r2SCAN+rVV10 with HSE06 band edges run on monolayer BiOCl on HfN(100) (remark: this method failed a lab check: a barrier's change between two contacts, against spectra) finished: p-type Schottky barrier height = 4.34 eV
r²SCAN run on monoclinic Ni5Rh2Pt5 [C2/m] finished: bulk modulus K = 235 GPa
r2SCANh run on K3V5O14 [P31m] finished: formation energy per atom = -2.55 eV per atom
r²SCAN run on PdIn [Pm-3m], +2% biaxial strain in the (111) plane, other dimensions held (remark: without LO-TO splitting) finished: highest optical phonon frequency at Γ = 135 1/cm
LAK run on cubic LaOs4Sb12 [Im-3] finished: volume per atom = 25.3 Å^3/atom
r²SCAN run on K4MgF5 [I4/m] finished: magnetic moment per atom = 0.04 μB/atom
r2SCAN+SOC run on rhombohedral KNdTe2 [R-3m] finished: undoped electrical conductivity over relaxation time at 600 K = 3.6e-05 ×10¹⁸ per Ω m s, undoped electrical conductivity over relaxation time at 900 K = 0.0037 ×10¹⁸ per Ω m s
r²SCAN run on monoclinic HfZn2Al5 [C2/m] finished: unscreened intraband plasma energy = 5.02 eV, smallest eigenvalue of the unscreened plasma frequency tensor = 4.65 eV, lowest plasmon excitation energy = 15.83 eV, localized surface plasmon resonance quality factor −ε1/ε2 at 633 nm = 0.05, opaque-surface solar absorptance α_sol = 34 %, luminous transmittance T_lum for a 10 nm thin film = 11 %
RPBE run on orthorhombic Cs2MgSn3Se8 [P212121] (remark: it relaxed far from the starting structure) finished: formation energy per atom = -0.76 eV per atom
r2SCAN+rVV10 run on monoclinic RhAu2Bi8 [C2/m] finished: ε2^inter(0.5 eV) = 94, ε2^inter(0.75 eV) = 68, ε2^inter(1 eV) = 54, ε2^inter(1.25 eV) = 45, ε2^inter(1.5 eV) = 37, ε2^inter(2 eV) = 27
r2SCAN+rVV10 run on orthorhombic MnGaSe3 [Cmc21] finished: magnetic moment per atom = 0.80 μB/atom
r2SCAN+rVV10 and r2SCAN run on tetragonal MgIn2SnAs4 [I-42m] finished: electron–LO-phonon coupling constant αe = 0.088, stabilisation energy of the electron polaron = 2.5 meV, electron polaron mass = 0.052 m0, hole Fröhlich coupling constant = 0.272, Eb (hole polaron) = 7.8 meV, mean polar LO phonon energy = 29 meV